DFT results

Calculations on TiHfO4 (P2/c) with GGA-PBEsol (remark: doubtful) yield a cell volume of 152.3 Å³ and a number of atoms in the cell of 12.

Calculations on K3SbS3 (R3c) with r2SCAN meta-GGA yield a unit cell volume (hexagonal axes) of 1268 Å³, a number of formula units Z of 6 and a volume per atom of 30.18 Å³.

Calculations on SnCaRb2O4 (P2/m) with optB88-vdW yield a conventional cell volume (8 atoms) of 129.7 Å³ and a volume per atom of 16.22 Å³.

With GGA-PBEsol, we obtain for CsLaSe2 (R-3m) a unit-cell volume (hexagonal axes, Z = 3) of 418.9 Å³.

With r2SCAN meta-GGA, we obtain for Nb2C (P-3m1) a volume of the conventional unit cell of 42.36 Å³ and a number of atoms in the cell of 3.

Calculations on IrLa4AsTe2 (P2/m) with r²SCAN+rVV10 yield a unit cell volume of 249.4 Å³ and a number of formula units Z of 1.

With GGA-PBEsol, we obtain for Zn3Fe3Sc6BC2 (C2/m) a cell volume (30 atoms) of 448.0 Å³ and a volume per atom of 14.93 Å³.

Calculations on TiNbPb2O6 (P4mm) with DFT-LDA (remark: doubtful) yield a unit cell volume (Z = 1) of 124.1 Å³.

Calculations on spinel MgRh2O4 (Fd-3m) with GGA-PBEsol yield a volume of the conventional unit cell of 620.0 Å³ and a number of atoms in the cell of 56.

Calculations on Ru2B3 (P63/mmc) with GGA-PBEsol yield a volume of the conventional unit cell of 92.30 Å³, a number of formula units Z of 2 and a volume per atom of 9.230 Å³.

Calculations on Pd3IrNi4 (P4/mmm) with r2SCAN meta-GGA yield a volume of the conventional unit cell (8 atoms) of 102.9 Å³ and a volume per atom of 12.86 Å³.

Calculations on RuHf2N3 (I4/mmm) with SevenNet-l3i5 (machine-learned potential) yield a cell volume V (Z = 2) of 136.2 Å³.